* hexagonal AlCW₂ (P6₃/mmc), biaxially strained by -0.75% in the (101̄0) plane: HSE06 lowest Γ-point phonon frequency excluding acoustic modes (imaginary reported as negative) 58.55 cm-1
* monoclinic Ge₃RuSiW (Cm): PBEsol lowest Γ-point phonon frequency excluding acoustic modes (imaginary reported as negative) 117.4 cm-1
* orthorhombic Ag₅Ni (Cmmm): PET-OMat-S (machine-learned potential) lowest Γ-point phonon frequency excluding acoustic modes (imaginary reported as negative) 91.50 cm-1
* rhombohedral Cd₃Se₂Te₃Zn₂ (R3m): Stillinger-Weber (force field) lowest Γ-point phonon frequency excluding acoustic modes (imaginary reported as negative) 34.59 cm-1